First-principles data

With HSE, we obtain for Hf₂MoSi₂ (P4/mbm) a unit cell volume of 165.8 Å³, a number of formula units Z of 2 and a volume per atom of 16.58 Å³.
Calculations on La₃Ni₂B₂N₃ (I4/mmm) with MACE-MPA-0 (machine-learned potential) yield a unit cell volume (20 atoms) of 285.4 Å³.
With GGA-PBEsol, we obtain for YZnIn (P6̄2m) a unit cell volume (9 atoms) of 197.3 Å³.
Calculations on FeIr2Ga3 (P4/mmm) with HSE yield a unit cell volume of 78.10 Å³ and a number of formula units Z of 1.
Calculations on SnPt₃Ge₂ (P6/mmm) with DFT-LDA yield a unit cell volume of 110.1 Å³ and a number of atoms in the cell of 6.
Calculations on NiCu₅ (P4/mmm) with GGA-PBEsol yield a unit cell volume (Z = 1) of 66.94 Å³.
With PET-MAD-S 1.6 (machine-learned potential), we obtain for Pb₂CGe (Cm) a unit cell volume (24 atoms) of 586.9 Å³.
With DFT-LDA, we obtain for hcp Cu (P6₃/mmc) a unit cell volume of 21.99 Å³ and a number of atoms in the cell of 2.
Calculations on CaCu₄In₂Sn (R3̄m) with r²SCAN yield a unit cell volume (hexagonal axes) of 467.5 Å³ and a number of formula units Z of 3.
With PET-OMAD-S+D3(BJ) (machine-learned potential), we obtain for GaAl₂AsSb₂ (I4̄m2) a unit cell volume of 310.6 Å³ and a number of formula units Z of 2.
With r²SCAN, we obtain for double perovskite Cs₂AgAsCl₆ a unit cell volume (40 atoms) of 1137 Å³.
With GGA-PBEsol, we obtain for MgPb₃Sn₂Se₆ (P3m1) a unit cell volume (12 atoms) of 316.8 Å³.
With GGA-PBEsol, we obtain for La2SbSe (R-3m) a unit cell volume (hexagonal axes, Z = 3) of 364.8 Å³ and a volume per atom of 30.40 Å³.
With r²SCAN, we obtain for Cs₂TaOBrF₄ (I4mm) a unit cell volume (18 atoms) of 456.8 Å³.
Calculations on AgAu₃ (P3̄m1) with EAM (force field) yield a unit cell volume (4 atoms) of 67.74 Å³.
With r2SCAN+U+rVV10, we obtain for MgMnCl₄ (R3̄m) a unit cell volume (hexagonal axes) of 404.8 Å³, a number of atoms in the cell of 18 and a volume per atom of 22.49 Å³.
Calculations on tetragonal perovskite BaTiO₃ with DFT-LDA yield a unit cell volume (5 atoms) of 61.30 Å³.
Calculations on Na₄Au₂PSb (Amm2) with GGA-PBEsol yield a unit cell volume (16 atoms) of 372.8 Å³.
With r2SCAN+rVV10, we obtain for Zr₂TlPbP (P3m1) a unit cell volume (Z = 1) of 117.0 Å³ and a volume per atom of 23.41 Å³.
With PET-OMat-S (machine-learned potential), we obtain for AgCu₂Al (R3̄m) a unit cell volume (hexagonal axes) of 335.5 Å³ and a number of atoms in the cell of 24.
With r2SCAN+rVV10, we obtain for BiSbF (P2₁/c) a unit cell volume of 1780 Å³, a number of atoms in the cell of 72 and a volume per atom of 24.72 Å³.
With PET-OMat-S (machine-learned potential), we obtain for V₃N (P6₃22) a unit cell volume (Z = 2) of 92.28 Å³.
With GGA-PBE, we obtain for CaBiI (Fmmm) a unit cell volume (24 atoms) of 831.7 Å³ and a volume per atom of 34.65 Å³.
With r2SCAN+D4, we obtain for HBO2 (Cmc21) a unit cell volume of 100.3 Å³ and a number of formula units Z of 4.